DFT results

Formula & Space group & Method & Result \\
\hline
hexagonal BaSe & P6$_{3}$/mmc & DFT (PBEsol) & lowest zone-center optical phonon frequency (negative if imaginary) 76.95 cm⁻¹; coefficient of linear expansion at room temperature averaged over the three principal axes 14.86 ppm/°C; linear thermal expansion coefficient perpendicular to the c axis at room temperature 15.08 ppm/°C; linear expansion coefficient α$_{∥c}$ at room temperature 14.41 ppm/°C; Grüneisen parameter at room temperature 1.462; C$_{P}$(T = 300 K) 49.86 J/(mol K) \\
Y2RuAlC & P4/mmm & DFT (r2SCAN) & hull distance 95 meV per atom; crystal binding energy relative to isolated atoms 5.60 eV per atom; density of states at the Fermi energy 0.45 per eV per atom; γ$_{band}$ 5.30 mJ/(mol K²); mass per unit volume 5.53 g/cc \\
Mg3CdSe4 & P-43m & DFT (PBEsol) & coefficient of linear expansion at room temperature averaged over the three principal axes 4.376 ppm/°C; Grüneisen parameter at room temperature 0.444; C$_{P}$(T = 300 K) 186.40 J/(mol K); entropy at 298.15 K 285.04 J/(mol K) \\
PdSn$_{2}$ (Sn → Al substitution at 3 of 16 Sn sites) & - & DFT (r2SCAN) & volume change on formation from the elements -5.46 %; formation enthalpy ΔH$_{f}$ -0.4462 eV/atom; decomposition energy (compound minus competing phases) 0.0493 eV/atom \\
monoclinic Ga$_{2}$InAg & C2/m & DFT (r2SCAN) & hull distance 111 meV per atom; crystal binding energy relative to isolated atoms 2.66 eV per atom; density of states at the Fermi energy 0.32 per eV per atom; γ$_{band}$ 3.04 mJ/(mol K²); mass per unit volume 7.42 g/cc \\
3R-CaGe$_{2}$ & R$\bar{3}$m & a learned potential, harmonic, on a structure that the potential relaxed and DFT didn't & ω$_{upper}$/ω$_{lower}$ of the lowest phonon gap (MLIP, 1 if none) 1; ZPE (MLIP) 30.9 meV per atom; MLIP vibrational entropy S$_{vib}$ at 298 K 99.3 J/(mol K) \\
tetragonal GaY$_{5}$Si$_{2}$ & I4/mcm & DFT (r2SCAN) & hull distance 23 meV per atom; crystal binding energy relative to isolated atoms 4.80 eV per atom; density of states at the Fermi energy 0.53 per eV per atom; γ$_{band}$ 9.92 mJ/(mol K²); mass per unit volume 4.75 g/cc \\
InGaO2 & R-3m & DFT (r2SCAN) & vibrational entropy at 50 K 6.8 J/(mol K); vibrational entropy at 100 K 24.0 J/(mol K); vibrational entropy at 200 K 58.8 J/(mol K); vibrational entropy at 298 K 88.4 J/(mol K); vibrational entropy at 600 K 150.4 J/(mol K); vibrational entropy at 1000 K 199.2 J/(mol K) \\
tetragonal VNb$_{14}$Ti & P4/mmm & DFT (r2SCAN) & hull distance 22 meV per atom; crystal binding energy relative to isolated atoms 6.20 eV per atom; density of states at the Fermi energy 1.28 per eV per atom; γ$_{band}$ 48.5 mJ/(mol K²); mass per unit volume 8.18 g/cc \\
half-Heusler PtMgSb & F$\bar{4}$3m & PET-OMAD-S (machine-learned potential) & coefficient of linear expansion at room temperature averaged over the three principal axes 13.23 ppm/°C; Grüneisen parameter at room temperature 1.978; C$_{P}$(T = 300 K) 72.75 J/(mol K); entropy at 298.15 K 109.86 J/(mol K) \\
orthorhombic Ir$_{5}$CoW$_{2}$ & Amm2 & DFT (r2SCAN) & hull distance 18 meV per atom; crystal binding energy relative to isolated atoms 7.34 eV per atom; density of states at the Fermi energy 0.60 per eV per atom; γ$_{band}$ 11.36 mJ/(mol K²); mass per unit volume 20.43 g/cc; formation enthalpy with spin-orbit coupling -0.299 eV per atom \\
La4Mg3Sn & R-3m & DFT (r2SCAN) & hull distance 43 meV per atom; crystal binding energy relative to isolated atoms 3.34 eV per atom; density of states at the Fermi energy 1.01 per eV per atom; γ$_{band}$ 19.12 mJ/(mol K²); mass per unit volume 4.96 g/cc; formation enthalpy with spin-orbit coupling -0.326 eV per atom \\